Calculated properties

Task: estimate the r2SCAN meta-GGA result for NdCu₄Al₈ (I4/mmm).
Answer: C11 207 GPa, C12 68.0 GPa, C13 61.6 GPa, C33 206 GPa, C44 70.0 GPa and C66 80.4 GPa